Computed values

r²SCANh gives LiZnAlAs$_{2}$ [#43] a computed minimum direct band gap of 1.95 eV, a mass per unit volume of 4.27 g/cc and an energy relative to competing phases of 43 meV/atom.

HSE06 predicts that K$_{2}$NaPO$_{4}$ [#82] has a computed minimum direct band gap of 6.15 eV.

HSE06 predicts that K$_{2}$AgP [#63] has a computed minimum direct band gap of 1.94 eV.

HSE06 predicts that PbHgF$_{6}$ [#148] has a computed minimum direct band gap of 3.09 eV.

r2SCAN gives Be$_{6}$B$_{2}$O$_{9}$ [#4] a computed minimum direct band gap of 8.07 eV.

HSE06 gives KB$_{3}$F$_{9}$(BF$_{4}$) [#146] a computed minimum direct band gap of 9.53 eV.

HSE06 gives CsNbO$_{3}$ [#12] a computed minimum direct band gap of 5.03 eV.

HSE06 predicts that Na$_{2}$TiWO$_{6}$ [#159] has a computed minimum direct band gap of 5.09 eV, a bandgap calculated with spin–orbit coupling (SOC) of 4.95 eV, a mass per unit volume of 5.02 g/cc and an energy relative to competing phases of 37 meV/atom.